Computed values

ScVZn2 (P4/mmm) / SevenNet-l3i5 (machine-learned potential) / volume of the conventional unit cell 64.56 Å³ / number of atoms in the cell 4
Zr2Sn3S5Se5 (P3m1) / rev-vdW-DF2 / cell volume V 367.3 Å³ / number of formula units Z 1
NaZrRhSn (F-43m) / HSE06 hybrid DFT / unit cell volume 285.9 Å³ / number of formula units Z 4
SrPtPb (P2_13) / r2SCAN meta-GGA / unit-cell volume (Z = 4) 360.9 Å³ / volume per atom 30.08 Å³
Ti3Si (Pnma) / r2SCAN meta-GGA / unit cell volume 264.0 Å³ / number of atoms in the cell 16
Mg5Pt3 (I4/mcm) / PET-OMat-S (machine-learned potential) / cell volume 569.6 Å³ / number of formula units Z 4
Au2Sn (I4/mmm) / DFT-LDA / unit cell volume 114.2 Å³ / number of formula units Z 2 / volume per atom 19.03 Å³
Ta5Zn (P-62m) / OFR2 / volume of the conventional unit cell (6 atoms) 105.0 Å³
Sr2Ag4Sn3Sb (P-4m2) / r2SCAN meta-GGA / cell volume 257.9 Å³ / number of formula units Z 1
MgMnPd2 (P4/mmm) / r2SCAN meta-GGA / cell volume V 61.24 Å³ / number of atoms in the cell 4 / volume per atom 15.31 Å³
WC-type molybdenum mononitride (P-6m2) / DFT (PBEsol) / unit-cell volume (2 atoms) 19.79 Å³ / volume per atom 9.897 Å³
Heusler Rh2MnGe (Fm-3m) / r2SCANh / unit cell volume 219.0 Å³ / number of formula units Z 4 / volume per atom 13.69 Å³
ScPt2Be (P4/mmm) / r2SCAN meta-GGA / cell volume V 56.64 Å³ / number of atoms in the cell 4
InBN2 (P3m1) / PET-OMAD-S (machine-learned potential) / unit-cell volume (4 atoms) 41.86 Å³
LiAgIn2Te4 (I-4) / HSE06+D3 / cell volume V (16 atoms) 504.6 Å³
InSiSe3 (P-31m) / r2SCAN meta-GGA / unit cell volume 262.4 Å³ / number of formula units Z 2 / volume per atom 26.24 Å³
Ni6BP2 (I4/mmm) / r2SCAN meta-GGA / cell volume V 196.6 Å³ / number of formula units Z 2
MgCd3Zn2Te5S (Cm) / DFT (PBEsol) / unit cell volume 718.1 Å³ / number of atoms in the cell 24
Hf4Al (I4/m) / DFT (PBEsol) / unit cell volume 202.7 Å³ / number of formula units Z 2
BaCu2P4 (Fddd) / r2SCAN meta-GGA / volume of the unit cell 1051 Å³ / number of formula units Z 8
BaCu (P6_3/mmc) / r2SCAN meta-GGA / unit cell volume (Z = 4) 285.4 Å³
RhIrAsO6 (P-31c) / r2SCAN meta-GGA / unit cell volume 181.8 Å³ / number of atoms in the cell 18 / volume per atom 10.10 Å³
Bi2PdHfSe6 (C2/m) / r2SCAN+rVV10 / cell volume V (20 atoms) 543.2 Å³
Mn5AuSn2 (P4/mmm) / r2SCAN meta-GGA / conventional cell volume (8 atoms) 138.3 Å³